Compound; Symmetry; Theory; Result
VCr2Ir5; Immm; r2SCAN + spin-orbit coupling; "magnetic anisotropy energy 0.13 meV per magnetic atom; spin magnetisation 0.08 T"
V3P2; Pnma; r2SCAN + spin-orbit coupling; magnetic anisotropy energy 0.0039 meV per magnetic atom